Q: What does AM05 give for In3GaAl2N6 (space group Cm, No. 8)?
A: The unit cell volume is 317.5 Å³, the number of atoms in the cell is 24 and the volume per atom is 13.23 Å³.